DFT results

* SmPdIn [P-62m, hexagonal]: r²SCAN modulus of elasticity in shear 23.2 GPa, E-modulus 64.2 GPa, Poisson's ratio ν 0.38, mass per unit volume 9.13 g/cc, bulk modulus −V(∂P/∂V) 89.6 GPa, universal anisotropy index A^U 2.6
* Mg2Al3MoS8 [R-3m]: r²SCAN modulus of elasticity in shear 37.7 GPa, E-modulus 98.8 GPa, Poisson's ratio ν 0.31, mass per unit volume 2.97 g/cc, bulk modulus −V(∂P/∂V) 86.8 GPa, universal anisotropy index A^U 1.1
* Ti5NbIn6 [Immm, orthorhombic]: r²SCAN modulus of elasticity in shear 59.5 GPa, E-modulus 149 GPa, Poisson's ratio ν 0.25, mass per unit volume 7.37 g/cc, bulk modulus −V(∂P/∂V) 100 GPa, universal anisotropy index A^U 0.85
* Sr6In5Al [Cmmm, orthorhombic]: r²SCAN modulus of elasticity in shear 20.0 GPa, E-modulus 49.4 GPa, Poisson's ratio ν 0.24, mass per unit volume 4.73 g/cc, bulk modulus −V(∂P/∂V) 31.1 GPa, universal anisotropy index A^U 2.1
* Zr4Ru7As6 [Im-3m]: r²SCAN modulus of elasticity in shear 94.8 GPa, E-modulus 246 GPa, Poisson's ratio ν 0.30, mass per unit volume 9.39 g/cc, bulk modulus −V(∂P/∂V) 205 GPa, universal anisotropy index A^U 0.01
* ZrMoC2 [R-3m]: r²SCAN modulus of elasticity in shear 200 GPa, E-modulus 488 GPa, Poisson's ratio ν 0.22, mass per unit volume 7.62 g/cc, bulk modulus −V(∂P/∂V) 289 GPa, universal anisotropy index A^U 0.14
* TaWMn4 [P-3m1, trigonal]: r²SCAN modulus of elasticity in shear 114 GPa, E-modulus 263 GPa, Poisson's ratio ν 0.15, mass per unit volume 11.7 g/cc, bulk modulus −V(∂P/∂V) 126 GPa, universal anisotropy index A^U 0.08
* H2Si2O3 [R-3, rhombohedral]: r2SCAN+rVV10 modulus of elasticity in shear 7.8 GPa, E-modulus 19.6 GPa, Poisson's ratio ν 0.26, mass per unit volume 2.09 g/cc, bulk modulus −V(∂P/∂V) 13.5 GPa, universal anisotropy index A^U 2.4 [experimental value: density 1.88 g/cm³ (293 K)]
* Li2Ba2B15 [P4/mmm]: r²SCAN modulus of elasticity in shear 138 GPa, E-modulus 316 GPa
* GdV2O4 [C2]: r2SCAN+U modulus of elasticity in shear 71.3 GPa, E-modulus 188 GPa, Poisson's ratio ν 0.32, mass per unit volume 6.66 g/cc, bulk modulus −V(∂P/∂V) 169 GPa, universal anisotropy index A^U 0.24
* ZrSnO4 [Cmmm]: r²SCAN modulus of elasticity in shear 98 GPa, E-modulus 254 GPa
* Na5CoH8 [Cmmm, orthorhombic]: r²SCAN modulus of elasticity in shear 17.8 GPa, E-modulus 42.8 GPa, Poisson's ratio ν 0.21, mass per unit volume 1.67 g/cc, bulk modulus −V(∂P/∂V) 24.1 GPa, universal anisotropy index A^U 0.12